{"formula": "Sr₂Fe₃O₆Te", "sg": "#139", "xc": "HSE06 hybrid DFT", "total spin moment per formula unit [μB]": 0.00}
{"formula": "Fe₁₄CoNi", "sg": "#139", "xc": "WC", "remark": "another spin order may be lower", "total spin moment per formula unit [μB]": 34.39}